Crystal & Space group & Method & Threshold energy for direct absorption of 10 per micrometer [eV] & Direct optical absorption coefficient α at λ = 589 nm [per μm] & Theoretical maximum power conversion efficiency of a 0.5 μm thick solar cell from direct absorption [%] \\
\hline
Rb$_{4}$CaZn$_{3}$F$_{12}$ & Im$\bar{3}$m, #229 & r²SCAN shifted to the HSE06 gap & 8.66 & 0.00 & 0.0 \\